Simulation summary

crystal	space group	method	remark	result
Hf2Co3Zn	R-3m	r²SCAN	-	electrons per atom (filled shells, Hf 5d) 3.3; band centre from the Fermi level (filled shells, Hf 5d) -2.46 eV; electrons per atom (filled shells, Co 3d) 7.8; band centre from the Fermi level (filled shells, Co 3d) -2.67 eV; electrons per atom (filled shells, Zn 3d) 9.9; band centre from the Fermi level (filled shells, Zn 3d) -7.54 eV
schafarzikite-type ZnSb2O4	-	r²SCAN	-	field gradient Vzz (Zn) 5.11 ×10²¹ V/m²; field gradient's asymmetry (Zn) 0.03; quadrupole coupling size (Zn) 15.1 MHz; highest NQR line (Zn) 4.52 MHz; field gradient Vzz (Sb) -38.1 ×10²¹ V/m²; field gradient's asymmetry (Sb) 0.10
La2Pd3AuGa4	P-4m2	r²SCAN	-	energy of formation -0.84 eV per atom
AgBiSnS3	P21/m	r2SCAN + SOC	The undoped crystal's own electrons and holes change the coefficient by 10 μV/K or more up to 10¹⁸ per cm³ at 900 K, and the second set's often at heavier doping and lower temperature too. Those values hang on the gap, and on giving electrons and holes the same relaxation time. r2SCAN usually makes a gap too narrow. HSE06 gives these bands a gap of 1.23 eV	undoped Seebeck coefficient with scattering by density of states (600 K) 94 μV/K